{"formula": "AgCr₂Se₄", "sg": "Fd3̄m", "xc": "r2SCAN meta-GGA", "Cr–Se nearest-neighbor distance [angstrom]": 2.53, "Ag–Se nearest-neighbor distance [angstrom]": 2.56}
{"formula": "Rh₃PtZn₄", "sg": "P4/mmm", "xc": "r2SCAN meta-GGA", "Rh–Zn nearest-neighbor distance [angstrom]": 2.57, "Pt–Zn nearest-neighbor distance [angstrom]": 2.64}
{"formula": "Cs₃Rb₂ReO₆", "sg": "C2/m", "xc": "r2SCAN meta-GGA", "Re–O nearest-neighbor distance [angstrom]": 1.90, "Rb–O nearest-neighbor distance [angstrom]": 2.84, "Cs–O nearest-neighbor distance [angstrom]": 2.85}
{"formula": "RbNiP", "sg": "P4/nmm", "xc": "r2SCAN+rVV10", "Ni–P nearest-neighbor distance [angstrom]": 2.22, "Rb–P nearest-neighbor distance [angstrom]": 3.39}
{"formula": "TiVAl₂", "sg": "P4/mmm", "xc": "r2SCAN meta-GGA", "V–Al nearest-neighbor distance [angstrom]": 2.76, "shortest Ti–Ti bond length [angstrom]": 2.78}
{"formula": "HfMnAs", "sg": "P2₁/m", "xc": "r2SCAN meta-GGA", "Mn–As nearest-neighbor distance [angstrom]": 2.48, "Hf–As nearest-neighbor distance [angstrom]": 2.73}
{"formula": "Ce₄CmO₉", "sg": "Imm2", "xc": "r2SCAN+U", "Ce–O nearest-neighbor distance [angstrom]": 2.25, "d_NN(Cm–O) [angstrom]": 2.28}
{"formula": "Ba2PtGe", "sg": "Amm2", "xc": "r2SCAN meta-GGA", "Pt–Ge nearest-neighbor distance [angstrom]": 2.51, "Ba–Ge nearest-neighbor distance [angstrom]": 3.25, "Ba–Pt nearest-neighbor distance [angstrom]": 3.31}
{"formula": "FePd₁₄Pt", "sg": "Amm2", "xc": "r2SCAN meta-GGA", "Fe–Pd nearest-neighbor distance [angstrom]": 2.72, "shortest Pd–Pd bond length [angstrom]": 2.73, "Pd–Pt nearest-neighbor distance [angstrom]": 2.73}
{"formula": "UCoSiC", "sg": "P4/nmm", "xc": "r2SCAN meta-GGA", "Si–C nearest-neighbor distance [angstrom]": 1.87, "Co–Si nearest-neighbor distance [angstrom]": 2.21, "U–C nearest-neighbor distance [angstrom]": 2.29}
{"formula": "Cs₃ScF₆", "sg": "P2₁/c", "xc": "r2SCAN meta-GGA", "Sc–F nearest-neighbor distance [angstrom]": 2.02, "Cs–F nearest-neighbor distance [angstrom]": 2.86}
{"formula": "Rb₂NaIrO₆", "sg": "Fm3̄m", "xc": "r2SCAN meta-GGA", "Ir–O nearest-neighbor distance [angstrom]": 1.84, "Na–O nearest-neighbor distance [angstrom]": 2.38, "Rb–O nearest-neighbor distance [angstrom]": 2.99}
{"formula": "Cs₂TiTeSe₂", "sg": "Cmcm", "xc": "r2SCAN+rVV10", "Ti–Se nearest-neighbor distance [angstrom]": 2.52, "Ti–Te nearest-neighbor distance [angstrom]": 2.60, "Cs–Se nearest-neighbor distance [angstrom]": 3.59}
{"formula": "Th₂IrAs₂", "sg": "P6₃/mmc", "xc": "r2SCAN meta-GGA", "Ir–As nearest-neighbor distance [angstrom]": 2.48, "Th–As nearest-neighbor distance [angstrom]": 3.06}
{"formula": "IrPt2Ga8", "sg": "C2/m", "xc": "r2SCAN meta-GGA", "Ir–Ga nearest-neighbor distance [angstrom]": 2.50, "Pt–Ga nearest-neighbor distance [angstrom]": 2.53, "shortest Ga–Ga bond length [angstrom]": 2.54}
{"formula": "ZrAl5", "sg": "Cmmm", "xc": "r2SCAN meta-GGA", "shortest Al–Al bond length [angstrom]": 2.83, "Zr–Al nearest-neighbor distance [angstrom]": 2.83}
{"formula": "CeSbOS2", "sg": "P21/m", "xc": "r2SCAN+rVV10", "Ce–O nearest-neighbor distance [angstrom]": 2.35, "Sb–S nearest-neighbor distance [angstrom]": 2.42}
{"formula": "BaCa₄Ge₃", "sg": "P4/mmm", "xc": "r2SCAN meta-GGA", "shortest Ge–Ge bond length [angstrom]": 2.57, "Ca–Ge nearest-neighbor distance [angstrom]": 3.08, "Ba–Ge nearest-neighbor distance [angstrom]": 3.79}
{"formula": "HfNi2Pt", "sg": "Cmcm", "xc": "r2SCAN meta-GGA", "Ni–Pt nearest-neighbor distance [angstrom]": 2.57, "Hf–Ni nearest-neighbor distance [angstrom]": 2.63}
{"formula": "Sr₂Cu₄GeP₃", "sg": "P4̄m2", "xc": "r2SCAN meta-GGA", "Cu–P nearest-neighbor distance [angstrom]": 2.37, "Cu–Ge nearest-neighbor distance [angstrom]": 2.46, "Sr–P nearest-neighbor distance [angstrom]": 3.13}
{"formula": "Y₂Fe₃Sn₅", "sg": "C2/m", "xc": "r2SCAN meta-GGA", "shortest Fe–Fe bond length [angstrom]": 2.49, "Fe–Sn nearest-neighbor distance [angstrom]": 2.52, "Y–Sn nearest-neighbor distance [angstrom]": 3.19}
{"formula": "Li₄MnSn₂Se₇", "sg": "Cc", "xc": "r2SCAN+rVV10", "Sn–Se nearest-neighbor distance [angstrom]": 2.48, "Li–Se nearest-neighbor distance [angstrom]": 2.49, "Mn–Se nearest-neighbor distance [angstrom]": 2.53}
{"formula": "C₆H₁₈Cl₂N₁₈NiO₄", "sg": "P3", "xc": "r2SCAN+rVV10", "N–H nearest-neighbor distance [angstrom]": 1.02, "C–H nearest-neighbor distance [angstrom]": 1.08, "C–N nearest-neighbor distance [angstrom]": 1.30, "O–Cl nearest-neighbor distance [angstrom]": 1.45, "Ni–N nearest-neighbor distance [angstrom]": 2.02, "H–Cl nearest-neighbor distance [angstrom]": 2.24}
{"formula": "NaBaYBr₆", "sg": "P3̄1c", "xc": "r2SCAN+rVV10", "Y–Br nearest-neighbor distance [angstrom]": 2.80, "Na–Br nearest-neighbor distance [angstrom]": 2.91, "Ba–Br nearest-neighbor distance [angstrom]": 3.21}
{"formula": "PtTeICl", "sg": "P2₁/m", "xc": "r2SCAN+rVV10", "Pt–Te nearest-neighbor distance [angstrom]": 2.61, "Pt–I nearest-neighbor distance [angstrom]": 2.77, "Te–Cl nearest-neighbor distance [angstrom]": 2.92}
{"formula": "Ba₂GdAlTe₅", "sg": "P1̄", "xc": "r2SCAN+rVV10", "Al–Te nearest-neighbor distance [angstrom]": 2.57, "Gd–Te nearest-neighbor distance [angstrom]": 3.05, "Ba–Te nearest-neighbor distance [angstrom]": 3.45}
{"formula": "Co₂O(AsO₄)", "sg": "Pnnm", "xc": "r2SCAN+U", "As–O nearest-neighbor distance [angstrom]": 1.68, "Co–O nearest-neighbor distance [angstrom]": 1.87}
{"formula": "Na₃Y₃NpTe₈", "sg": "R3̄m", "xc": "r2SCAN+rVV10", "Y–Te nearest-neighbor distance [angstrom]": 3.07, "Np–Te nearest-neighbor distance [angstrom]": 3.08, "Na–Te nearest-neighbor distance [angstrom]": 3.20}
{"formula": "Sc₄NiZn", "sg": "F4̄3m", "xc": "r2SCAN meta-GGA", "Sc–Ni nearest-neighbor distance [angstrom]": 2.59, "shortest Zn–Zn bond length [angstrom]": 2.76, "Sc–Zn nearest-neighbor distance [angstrom]": 3.00}
{"formula": "NbPd₆Bi", "sg": "P4/mmm", "xc": "r2SCAN meta-GGA", "Nb–Pd nearest-neighbor distance [angstrom]": 2.74, "shortest Pd–Pd bond length [angstrom]": 2.74, "Pd–Bi nearest-neighbor distance [angstrom]": 2.83}
{"formula": "CaLaPtCu", "sg": "Amm2", "xc": "r2SCAN meta-GGA", "Pt–Cu nearest-neighbor distance [angstrom]": 2.68, "La–Pt nearest-neighbor distance [angstrom]": 3.05, "Ca–Cu nearest-neighbor distance [angstrom]": 3.07}
{"formula": "FeSnF₄", "sg": "P2₁/c", "xc": "r2SCAN+U", "Fe–F nearest-neighbor distance [angstrom]": 1.98, "Sn–F nearest-neighbor distance [angstrom]": 2.35}